Computed values

1. MoMnGe (space group P6̄2m, no. 189): WC (remark: another spin order may be lower) magnetic moment 1.50 μB per formula unit
2. ZnInAsSe₃ (space group Pmn2₁, no. 31): r²SCAN+rVV10 total magnetic moment per formula unit 0.00 μB
3. GdCo₂GeSi (space group I4mm, no. 107): PBE (remark: another spin order may be lower) total spin moment per formula unit 7.08 μB
4. K₂OsTaO₆ (space group Imma, no. 74): r²SCAN+rVV10 total magnetic moment 0.00 μB/formula unit
5. HfZrNi (space group Pnma): r2SCAN total spin moment 0.00 μB per formula unit
6. NaFeO₂ (space group I4̄2d, no. 122): r2SCAN net moment 0.00 μB per formula unit
7. CdIn₂SnP₄ (space group I4̄, no. 82): HSE06+D3 magnetic moment 0.00 μB per formula unit
8. ZnAl₂Te₄ (space group Pmn2₁, no. 31): PBEsol net magnetic moment per formula unit 0.00 μB
9. Cu₆InGe (space group Pmm2, no. 25): PBEsol net magnetic moment 0.00 μB/formula unit
10. Co₂AgCu (space group R3m, no. 160): vdW-DF-cx (remark: another spin order may be lower) magnetic moment per formula unit 3.28 μB
11. Al₂TaCo₃ (space group Cm, no. 8): r2SCAN (remark: another spin order may be lower) magnetic moment 3.13 μB per formula unit
12. MgMoCl₆ (space group R3̄, no. 148): HSE06 (remark: another spin order may be lower) net magnetic moment 2.0 μB per formula unit